compound; space group; theory; result
monoclinic ordered Cd0.5Mg0.5MoO4; P2, no. 3; PET-MAD-S 1.6 (machine-learned potential); volume of the conventional unit cell (12 atoms) 140.3 Å³
cubic Ca3GaO; Pm-3m, no. 221; SevenNet-l3i5 (machine-learned potential); "volume of the conventional unit cell (Z = 1) 110.0 Å³; volume per atom 22.00 Å³"
ZnSnO2; P4mm; LDA; "volume of the conventional unit cell 64.43 Å³; number of formula units Z 1"
hexagonal tungsten disilicide; P6_422, no. 181; r²SCAN; "volume of the conventional unit cell 119.7 Å³; number of atoms in the cell 9; volume per atom 13.30 Å³"